Simulation summary

Task: estimate the LDA result for tetragonal ordered Mg$_{0.5}$Cd$_{0.5}$Se (space group P$\bar{4}$m2, tetragonal) (-1.2% biaxial strain in the (001) plane).
Answer: calculated direct band gap 1.496 eV

Q: What does r2SCAN give for monoclinic K$_{3}$PuO$_{4}$(OH)$_{2}$·2H$_{2}$O (space group P2$_{1}$/c, monoclinic) (at 300 K)?
A: The force from third-order IFCs as % of that from second-order IFCs at classical thermal displacements is 19.

Q: What does r2SCAN give for monoclinic Y$_{4}$Ni$_{2}$Zn$_{3}$ (space group P2/m, monoclinic)?
A: The mean atoms-in-molecules (AIM) basin volume for Y is 17.0 Å3, the mean atoms-in-molecules (AIM) basin volume for Ni is 19.6 Å3 and the mean atoms-in-molecules (AIM) basin volume for Zn is 25.9 Å3.

Q: What does r2SCAN+rVV10 give for tetragonal Tl$_{4}$HgCl$_{4}$ (space group I4/m, tetragonal)?
A: The calculated E$_{g}$ (direct) is 2.31 eV and the calculated E$_{g}$ (with SOC) is 1.97 eV.

Task: estimate the PBEsol result for monoclinic cadmium metasilicate (+1% uniaxial strain along [010]).
Answer: ε$_{s}$ 9.1

Task: estimate the HSE06 result for Mg3CdO4 (space group Pmn21).
Answer: calculated energy band gap 3.72 eV

Task: estimate the optB88-vdW result for WNbS2Se2 (space group P-6m2) (remark: without LO-TO splitting).
Answer: highest optical phonon frequency at Γ 401 cm-1

Q: What does r2SCAN+rVV10 with HSE06 band edges give for Sn vacancy in SnSiSe3 (space group P21/c) (in the growth that favours it most) (remark: further charges may be stable)?
A: The formation energy (E$_{F}$ = E$_{g}$/2) is 0.22 eV.